| Crystal | Symmetry | System | Method | Result | experiment |
|---|---|---|---|---|---|
| TiNbMoCo | F-43m | - | r2SCAN | plasma frequency 3.95 eV; Fermi velocity v<sub>F</sub> (rms) 4.71 ×10⁵ m/s; product of electrical resistivity ρ and carrier mean free path λ 15.8 ×10⁻¹⁶ Ω m² | - |
| calcium cadmium chloride Ca<sub>2</sub>CdCl<sub>6</sub> | C2/m | - | r2SCAN+rVV10 | electron effective mass m* (in-plane) 0.51 m_e; electron DOS effective mass 0.54 m_e; N<sub>C</sub> (300 K) 1e+19 cm^-3; energy separation between the two lowest conduction bands 1.50 eV; hole effective mass m<sub>p</sub>* 2.5 m_e; m<sub>h</sub>* (∥ layers) 4.3 m_e | - |
| rock-salt potassium hydride | - | - | PBE0 | formation enthalpy -0.2 eV atom⁻¹ | formation enthalpy -57.9 kJ/mol, or -0.3 eV/atom (NaCl type, 298 K) |
| Sc4Rh2Au | R-3m | - | r2SCAN | ħω_p (intraband, unscreened) 3.68 eV; minimum Drude plasma frequency over polarization directions 3.50 eV; lowest plasmon energy 12.21 eV; −ε<sub>1</sub>/ε<sub>2</sub> at 633 nm 0.23; α<sub>s</sub> (opaque sample) 46 %; visible transmittance T<sub>vis</sub> at a film thickness of 10 nm 34 % | - |
| CdI2-type titanium dichloride | - | - | HSE06 | max abs(m) in Ti atomic spheres 1.54 μ_B | - |
| Mn2FeO4 | C2/m | - | HSE06 | calculated band gap in one spin channel 4.96 eV | - |
| zirconium tantalum nitride Zr<sub>3</sub>TaN<sub>4</sub> | R-3m | neutral Zr vacancy (site 1 of 2), supercell of 32 atoms | r2SCAN | average DOS within approximately ±0.4 eV of the Fermi level 0.269 states/eV per atom | - |
| lithium yttrium palladium germanide LiYPdGe | F-43m | - | r2SCAN shifted to the HSE06 gap | static refractive index n(0) 4.45; clamped-ion dielectric permittivity ε(∞) 19.8; 589 nm refractive index 4.44; absorption threshold for vertical transitions at α = 1 μm⁻¹ 1.09 eV; calculated absorption onset energy minus bandgap 0.48 eV; absorption threshold for vertical transitions at α = 10 μm⁻¹ 1.11 eV | - |
| InLi<sub>2</sub>S<sub>3</sub>SeY | Pm | - | PET-OMat-S+D3(BJ) (machine-learned potential) | lowest q = 0 optical phonon frequency ν<sub>opt</sub> (minus sign if imaginary) 62.96 1/cm | - |
| GeInS<sub>3</sub> | C2/m | (100) face, S termination above S and InGe | r2SCAN+rVV10 | scalar surface stress ½ Tr f (positive if tensile) 0.1 N/m | - |
| strontium aluminum oxide Sr<sub>3</sub>Al<sub>4</sub>O<sub>9</sub> | P-1 | (001) face, Al termination above 3 O, from the bulk band edges | HSE06 | VBM depth below vacuum 6.8 eV | - |
| W5Ge3 | I4/mcm | (101) surface | r2SCAN | E<sub>vac</sub> − E<sub>F</sub> 4.6 eV | - |
| FeSi2 | Cmce | - | r2SCAN | clamped-ion dielectric permittivity ε(∞) 21.0; ionic part of the relative permittivity 18.2; index of refraction (n) 4.58; double refraction 0.122; R (below E<sub>g</sub>) 0.412; high-frequency polarizability α<sub>∞</sub> 7.61 Å³ per formula unit | electronic permittivity 31.4, refractive index 5.6 (β) |
| Cl<sub>7</sub>Nb<sub>3</sub>Se | P3m1 | - | r2SCAN+rVV10 | Nb-site V<sub>zz</sub> -8.94 ×10²¹ V/m²; (V<sub>xx</sub> − V<sub>yy</sub>)/V<sub>zz</sub> at the Nb site 0.08; Nb quadrupolar coupling magnitude 69.2 MHz; highest zero-field quadrupole resonance frequency of the Nb nuclei 11.5 MHz; Se-site V<sub>zz</sub> -1.50 ×10²¹ V/m²; (V<sub>xx</sub> − V<sub>yy</sub>)/V<sub>zz</sub> at the Se site 0.00 | - |
| C<sub>8</sub>H<sub>5</sub>NiS<sub>5</sub> | P2<sub>1</sub> | P = 6 GPa | AK13 | net spin moment 0.1 μ_B/atom | - |
| Y<sub>5</sub>HfRh<sub>6</sub> intermetallic | Immm | - | r2SCAN | d<sub>NN</sub>(Hf–Rh) 2.80 Å; d<sub>NN</sub>(Y–Rh) 2.88 Å | - |
| AsI<sub>2</sub>NaSr<sub>2</sub> | P-3m1 | - | r2SCAN | calculated minimum direct band gap 2.19 eV | - |
| TiRh4Al3 | P4/mmm | - | r2SCAN | Ti-site V<sub>zz</sub> 0.43 ×10²¹ V/m²; (V<sub>xx</sub> − V<sub>yy</sub>)/V<sub>zz</sub> at the Ti site 0.00; Ti quadrupolar coupling magnitude 2.58 MHz; highest zero-field quadrupole resonance frequency of the Ti nuclei 0.553 MHz; Rh-site V<sub>zz</sub> 3.06 ×10²¹ V/m²; (V<sub>xx</sub> − V<sub>yy</sub>)/V<sub>zz</sub> at the Rh site 0.33 | - |
| lithium nickel cobalt oxide Li<sub>5</sub>Ni<sub>3</sub>Co<sub>2</sub>O<sub>10</sub> | P-1 | - | HSE06 | calculated minimum direct band gap 1.45 eV | - |
| Au<sub>2</sub>BaGeS<sub>4</sub> | C222<sub>1</sub> | - | r2SCAN | mean Ba on-site force constant 45 N/m; mean Au on-site force constant 123 N/m; mean Ge on-site force constant 240 N/m; mean S on-site force constant 140 N/m | - |
| mercury manganese telluride Hg<sub>2</sub>MnTe<sub>3</sub> | P3m1 | - | r2SCAN | asymptotic Curie temperature -208 K | - |
| CoLa<sub>3</sub>O<sub>6</sub>S<sub>3</sub>W | P6<sub>3</sub>/m | W vacancy | r2SCAN with HSE06 band edges | 300 K emission peak width (FWHM) for capture of a CBM electron by the -5 charge state 0.34 eV | - |
| titanium vanadium oxide TiVO<sub>4</sub> | C2 | - | r2SCAN+U | energy above the convex hull 27 meV atom⁻¹; crystal density 4.00 g/cm^3 | - |
| MgPdSn<sub>4</sub> intermetallic | I4/mcm | - | r2SCAN | G 12.8 GPa; elastic modulus (E) 35.6 GPa; Poisson's ratio 0.39; crystal density 7.13 g/cm^3; incompressibility K 55.1 GPa; universal elastic anisotropy index 6.1 | - |